[r2SCAN meta-GGA] YScIrO6 [P-31c]: isochoric heat capacity (50 K) = 25.2 J/(mol K), isochoric heat capacity (100 K) = 66.6 J/(mol K), isochoric heat capacity (200 K) = 134.1 J/(mol K), isochoric heat capacity (298 K) = 171.0 J/(mol K), isochoric heat capacity (600 K) = 207.9 J/(mol K), isochoric heat capacity (1000 K) = 217.8 J/(mol K)
[r2SCAN meta-GGA] Co2Ni6Ir [C2/m]: energy above hull = 22 meV/atom, cohesive energy = 4.94 eV/atom, states at Fermi level = 0.86 per eV per atom, unenhanced Sommerfeld coefficient = 18.36 mJ/(mol K²), density = 11 g/cm³, formation energy with spin-orbit coupling = 0.004 eV/atom
[r²SCAN+rVV10] orthorhombic Cs2BeTe2 [Ibam]: isochoric heat capacity (50 K) = 71.5 J/(mol K), isochoric heat capacity (100 K) = 94.5 J/(mol K), isochoric heat capacity (200 K) = 111.5 J/(mol K), isochoric heat capacity (298 K) = 118.0 J/(mol K), isochoric heat capacity (600 K) = 123.0 J/(mol K), isochoric heat capacity (1000 K) = 124.0 J/(mol K)
[r2SCAN meta-GGA] cubic TiTaCrCo [F-43m]: energy above hull = 115 meV/atom, cohesive energy = 5.30 eV/atom, states at Fermi level = 0.37 per eV per atom, unenhanced Sommerfeld coefficient = 3.44 mJ/(mol K²), density = 10.21 g/cm³, formation energy with spin-orbit coupling = -0.097 eV/atom
[r²SCAN+rVV10] monoclinic Ba6AuSe2I3 [C2/m]: energy above hull = 16 meV/atom, cohesive energy = 3.98 eV/atom, states at Fermi level = 0.33 per eV per atom, unenhanced Sommerfeld coefficient = 9.2 mJ/(mol K²), density = 5.40 g/cm³, formation energy with spin-orbit coupling = -1.729 eV/atom
[r2SCAN meta-GGA] monoclinic Ca2HfRuO6 [P21/c]: energy above hull = 25 meV/atom, cohesive energy = 6.23 eV/atom, states at Fermi level = 0.08 per eV per atom, unenhanced Sommerfeld coefficient = 1.9 mJ/(mol K²), density = 6.29 g/cm³, formation energy with spin-orbit coupling = -2.839 eV/atom
[r²SCAN+rVV10] melt-quenched amorphous Te34Ge28Se24Sb14 (remark: a learned potential made the glass): vibrational entropy at 300 K = 5.45 k_B per atom, zero-point energy = 21.7 meV/atom
[r2SCAN meta-GGA] BaMg4Au [Pmma]: energy above hull = 15 meV/atom, cohesive energy = 2.37 eV/atom, states at Fermi level = 0.63 per eV per atom, unenhanced Sommerfeld coefficient = 8.88 mJ/(mol K²), density = 4.39 g/cm³, formation energy with spin-orbit coupling = -0.333 eV/atom